{"formula": "CaLaMg4As4", "sg": "C2/m, no. 12", "xc": "PBEsol", "conventional cell volume (20 atoms) [Å³]": 465.9}
{"formula": "KMnO2", "sg": "Pmn21, no. 31", "xc": "r²SCAN+U+rVV10", "conventional cell volume [Å³]": 105.0, "number of formula units Z": 2}
{"formula": "Sb3S4", "sg": "P63/m, no. 176", "xc": "PET-OMAD-S (machine-learned potential)", "conventional cell volume [Å³]": 331.7, "number of atoms in the cell": 14, "volume per atom [Å³]": 23.70}
{"formula": "Cr3SeI4Cl3", "sg": "P3m1", "xc": "r²SCAN+U+rVV10", "conventional cell volume (11 atoms) [Å³]": 313.5}